chalcopyrite GaCuS2 in I-42d, Ga self-interstitial, growth conditions giving the lowest defect formation energy / r2SCAN with HSE06 band edges / formation energy with Fermi level at valence band top (charge +2): 1.92 eV / formation energy with Fermi level at valence band top (charge +1): 2.26 eV / formation energy with Fermi level at valence band top (charge 0): 4.20 eV / formation energy with Fermi level at valence band top (charge -1): 5.57 eV / formation energy with Fermi level at valence band top (charge -2): 7.92 eV
tetragonal SnAl4Pt3La2 in P-4m2 / r²SCAN / interband ε2 (3 eV): 10 / interband ε2 (5 eV): 9.2
Zr5RhSb3 in P63/mcm / r²SCAN / volume: 21 Å³ per atom
bixbyite In2O3 in Ia-3, Sr on In's site, site 8a at 0 0 0 / r2SCAN with HSE06 band edges / unpaired electrons (charge +2): 1 / unpaired electrons (charge 0): 1 / unpaired electrons (charge -1): 0.00